| Formula | Space group | Case | Theory | Remark | Result |
|---|---|---|---|---|---|
| Cs<sub>2</sub>PbO<sub>3</sub> | Cmcm, orthorhombic | - | r2SCAN meta-GGA | - | K<sub>0</sub> 42 GPa |
| Cs<sub>4</sub>H<sub>3</sub>Br | Pmmm, orthorhombic | - | DFT (PBEsol) | - | atomic volume 36.3 Å³ per atom |
| NiCu8Ga6 | R-3 | (0001) surface, 9.9 Å film | r2SCAN meta-GGA | - | E<sub>surf</sub> 1.23 J m⁻² |
| Ca<sub>3</sub>Ni<sub>2</sub>Zn<sub>3</sub> | Pnma, orthorhombic | - | r2SCAN meta-GGA | - | Ni 3d orbital occupancy per atom 9.1; nickel 3d band centre (filled states only, Fermi level at zero) -1.51 eV; Zn 3d orbital occupancy per atom 10; zinc 3d band centre (filled states only, Fermi level at zero) -7.24 eV |
| rhombohedral iron(III) sulphate | - | for T = 300 K | r2SCAN+U | - | constant-volume volumetric heat capacity ρc_v 2.05 MJ/(m³ K) |
| FeTeBr7 | P1 | - | r2SCAN+U+rVV10 | - | calculated minimum vertical gap between the valence and conduction bands 2.12 eV; calculated band gap with SOC 1.96 eV |
| Eu(SO<sub>4</sub>)F | Pnma, orthorhombic | - | r2SCAN meta-GGA | - | magnetization M 0.86 μB/atom |
| phosphorene/MoSe<sub>2</sub> heterobilayer | - | - | r2SCAN+rVV10 | - | binding energy E<sub>b</sub> 18.5 meV/Å^2; van der Waals gap 3.51 Å; interface dipole energy 0.0332 eV |
| Ba<sub>3</sub>PtPd<sub>4</sub>Au<sub>4</sub> | P2, monoclinic | (2,2) superlattice | r2SCAN meta-GGA | - | average nearest-neighbor distance around Pd (CN = 6) 2.804 Å; average nearest-neighbor distance around Au (CN = 6) 2.843 Å |
| Ga3AlSbAs3 | Pmm2 | - | AM05 | doubtful: the gap is so narrow that the bands may be inverted | directionally averaged hole effective mass (harmonic mean) 0.073 m₀ |
| NiRh4In3 | Im-3m | - | DFT (PBEsol) | - | K<sub>0</sub> 188 GPa |
| Na(110) deposited on OsB<sub>2</sub>(110) | - | - | r2SCAN+rVV10 | - | work of separation (WoS) 1.87 J m⁻²; work of adhesion (capped at twice the metal surface energy) 0.53 J m⁻²; wetting angle 0 deg; interlayer distance at the interface 2.05 Å |
| LaFeTeO<sub>6</sub> | P-31c, trigonal | - | r2SCAN+U | - | magnetization M 0.00 μB/atom |
| Ti<sub>0.47</sub>La<sub>0.2</sub>Al<sub>0.18</sub>Nb<sub>0.15</sub>O<sub>1.885</sub> glass | - | - | r2SCAN+rVV10 | a learned potential made the glass | ρ 4.48 g/cc |
| NiTe4O12 | P1 | - | r2SCAN+U | - | rigidity modulus 75.0 GPa; modulus of elasticity 182 GPa; transverse contraction ratio 0.21; mass density 6.06 g/cc; bulk modulus of elasticity 103 GPa; universal anisotropy index A^U 1.1 |
| CdIn2GeO6 | R3 | - | rMS-RPBEl | - | formation energy -1.31 eV/atom |